First-principles data

With r²SCAN, we obtain for orthorhombic NiAuSn₂ (Pmmn) an energy above the ground-state hull of 76 meV atom⁻¹, a cohesive energy per atom of 3.77 eV per atom, a Fermi-level density of states of 0.43 per eV per atom, a band value of the electronic specific heat coefficient of 4.04 mJ/(mol K²), a crystal density of 10.22 g cm⁻³ and a ΔEf with SOC of -0.122 eV per atom.
With r²SCAN, we obtain for orthorhombic CaLa₃Al₂ (Pmc2₁) an energy above the ground-state hull of 30 meV atom⁻¹, a cohesive energy per atom of 3.81 eV per atom, a Fermi-level density of states of 0.93 per eV per atom, a band value of the electronic specific heat coefficient of 13.14 mJ/(mol K²) and a crystal density of 4.62 g cm⁻³.
Calculations on rhombohedral ZrWAl (R-3m) with r²SCAN yield an energy above the ground-state hull of 62 meV atom⁻¹, a cohesive energy per atom of 6.06 eV per atom, a Fermi-level density of states of 0.49 per eV per atom, a band value of the electronic specific heat coefficient of 3.48 mJ/(mol K²), a crystal density of 9.17 g cm⁻³ and a ΔEf with SOC of -0.302 eV per atom.
Calculations on MgHfPd2Bi2 (I-42d) with r²SCAN yield an energy above the ground-state hull of 0.0 meV atom⁻¹, a cohesive energy per atom of 4.03 eV per atom, a Fermi-level density of states of 0.02 per eV per atom, a band value of the electronic specific heat coefficient of 0.36 mJ/(mol K²), a crystal density of 10.26 g cm⁻³ and a ΔEf with SOC of -0.512 eV per atom.
With r²SCAN, we obtain for tetragonal Hf₂ZrPd₉ (P4/mmm) an energy above the ground-state hull of 20 meV atom⁻¹, a cohesive energy per atom of 5.46 eV per atom, a Fermi-level density of states of 0.20 per eV per atom, a band value of the electronic specific heat coefficient of 5.8 mJ/(mol K²), a crystal density of 12.28 g cm⁻³ and a ΔEf with SOC of -0.849 eV per atom.
With r²SCAN, we obtain for trigonal Y₆Al₃S₁₄ (P3) an energy above the ground-state hull of 46 meV atom⁻¹, a cohesive energy per atom of 5.29 eV per atom, a Fermi-level density of states of 0.29 per eV per atom, a band value of the electronic specific heat coefficient of 15.6 mJ/(mol K²) and a crystal density of 3.62 g cm⁻³.
With r²SCAN, we obtain for orthorhombic Ca₃Ag₂Ga₂ (Pbcm) an energy above the ground-state hull of 23 meV atom⁻¹, a cohesive energy per atom of 2.94 eV per atom, a Fermi-level density of states of 0.47 per eV per atom, a band value of the electronic specific heat coefficient of 7.84 mJ/(mol K²) and a crystal density of 4.67 g cm⁻³.
Calculations on In5S7 (C2/m) with r²SCAN yield an energy above the ground-state hull of 84 meV atom⁻¹, a cohesive energy per atom of 3.40 eV per atom, a Fermi-level density of states of 0.09 per eV per atom, a band value of the electronic specific heat coefficient of 2.6 mJ/(mol K²) and a crystal density of 4.83 g cm⁻³.
Calculations on hexagonal LaZrPd₄Al₂ (P-6m2) with r²SCAN yield an energy above the ground-state hull of 28 meV atom⁻¹, a cohesive energy per atom of 5.00 eV per atom, a Fermi-level density of states of 0.71 per eV per atom, a band value of the electronic specific heat coefficient of 13.28 mJ/(mol K²) and a crystal density of 7.82 g cm⁻³.
With r²SCAN, we obtain for orthorhombic Ba₃Ni₄Ge₄ (Immm) an energy above the ground-state hull of 159 meV atom⁻¹, a cohesive energy per atom of 4.04 eV per atom, a Fermi-level density of states of 0.65 per eV per atom, a band value of the electronic specific heat coefficient of 16.8 mJ/(mol K²) and a crystal density of 6.52 g cm⁻³.
Calculations on tetragonal MoCrNi₂ (P4/mmm) with r²SCAN yield an energy above the ground-state hull of 104 meV atom⁻¹, a cohesive energy per atom of 4.54 eV per atom, a Fermi-level density of states of 0.54 per eV per atom, a band value of the electronic specific heat coefficient of 5.08 mJ/(mol K²) and a crystal density of 9.07 g cm⁻³.
With r²SCAN, we obtain for cubic Sr₂AlRhO₆ (Fm-3m) an energy above the ground-state hull of 0.0 meV atom⁻¹, a cohesive energy per atom of 5.39 eV per atom, a Fermi-level density of states of 0.29 per eV per atom, a band value of the electronic specific heat coefficient of 6.7 mJ/(mol K²) and a crystal density of 5.87 g cm⁻³.
With r²SCAN, we obtain for Ag3GaAl2 (Pmmn) an energy above the ground-state hull of 25 meV atom⁻¹, a cohesive energy per atom of 3.12 eV per atom, a Fermi-level density of states of 0.25 per eV per atom, a band value of the electronic specific heat coefficient of 3.54 mJ/(mol K²) and a crystal density of 7.50 g cm⁻³.
With r²SCAN, we obtain for tetragonal Sr₂CaAg₃Sn₄ (P-4m2) an energy above the ground-state hull of 103 meV atom⁻¹, a cohesive energy per atom of 3.16 eV per atom, a Fermi-level density of states of 0.49 per eV per atom, a band value of the electronic specific heat coefficient of 11.5 mJ/(mol K²), a crystal density of 6.15 g cm⁻³ and a ΔEf with SOC of -0.427 eV per atom.
Calculations on monoclinic La₂MgRu₂ (C2/c) with r²SCAN yield an energy above the ground-state hull of 27 meV atom⁻¹, a cohesive energy per atom of 4.65 eV per atom, a Fermi-level density of states of 0.25 per eV per atom, a band value of the electronic specific heat coefficient of 2.95 mJ/(mol K²) and a crystal density of 7.18 g cm⁻³.
Calculations on trigonal Ca₃Ni₂Zn₂Sb₄ (P-3m1) with r²SCAN yield an energy above the ground-state hull of 98 meV atom⁻¹, a cohesive energy per atom of 3.24 eV per atom, a Fermi-level density of states of 0.42 per eV per atom, a band value of the electronic specific heat coefficient of 10.9 mJ/(mol K²), a crystal density of 5.42 g cm⁻³ and a ΔEf with SOC of -0.634 eV per atom.
With r²SCAN, we obtain for tetragonal NbPdZn₂ (P4/mmm) an energy above the ground-state hull of 84 meV atom⁻¹, a cohesive energy per atom of 3.68 eV per atom, a Fermi-level density of states of 0.39 per eV per atom, a band value of the electronic specific heat coefficient of 3.68 mJ/(mol K²) and a crystal density of 9.18 g cm⁻³.
Calculations on hexagonal HfVPd₆ (P6₃/mmc) with r²SCAN yield an energy above the ground-state hull of 1 meV atom⁻¹, a cohesive energy per atom of 5.03 eV per atom, a Fermi-level density of states of 0.35 per eV per atom, a band value of the electronic specific heat coefficient of 6.64 mJ/(mol K²), a crystal density of 11.86 g cm⁻³ and a ΔEf with SOC of -0.577 eV per atom.
With r²SCAN, we obtain for TiTaRu2 (P4/mmm) an energy above the ground-state hull of 31 meV atom⁻¹, a cohesive energy per atom of 6.92 eV per atom, a Fermi-level density of states of 0.76 per eV per atom, a band value of the electronic specific heat coefficient of 7.12 mJ/(mol K²), a crystal density of 11.9 g cm⁻³ and a ΔEf with SOC of -0.611 eV per atom.
With r²SCAN, we obtain for monoclinic Sr₆PtAu₂ (P2₁/c) an energy above the ground-state hull of 17 meV atom⁻¹, a cohesive energy per atom of 3.21 eV per atom, a Fermi-level density of states of 0.59 per eV per atom, a band value of the electronic specific heat coefficient of 12.60 mJ/(mol K²), a crystal density of 5.44 g cm⁻³ and a ΔEf with SOC of -0.605 eV per atom.
With r²SCAN, we obtain for tetragonal NdGa₆ (P4/nbm) an energy above the ground-state hull of 0.0 meV atom⁻¹, a Fermi-level density of states of 0.12 per eV per atom, a band value of the electronic specific heat coefficient of 1.96 mJ/(mol K²) and a crystal density of 6.79 g cm⁻³.
Calculations on orthorhombic LaSnS₃ (Pnma) with r²SCAN yield an energy above the ground-state hull of 92 meV atom⁻¹, a cohesive energy per atom of 4.64 eV per atom, a Fermi-level density of states of 0.30 per eV per atom, a band value of the electronic specific heat coefficient of 3.60 mJ/(mol K²), a crystal density of 5.16 g cm⁻³ and a ΔEf with SOC of -1.429 eV per atom.
Calculations on orthorhombic Y₁₁Mg₉Co₄ (Cmmm) with r²SCAN yield an energy above the ground-state hull of 19 meV atom⁻¹, a cohesive energy per atom of 3.42 eV per atom, a Fermi-level density of states of 0.66 per eV per atom, a band value of the electronic specific heat coefficient of 37.0 mJ/(mol K²) and a crystal density of 3.99 g cm⁻³.
With r²SCAN, we obtain for Zr3MnGa3Ge2 (P-62m) an energy above the ground-state hull of 153 meV atom⁻¹, a cohesive energy per atom of 4.58 eV per atom, a Fermi-level density of states of 0.34 per eV per atom, a band value of the electronic specific heat coefficient of 7.29 mJ/(mol K²) and a crystal density of 7.36 g cm⁻³.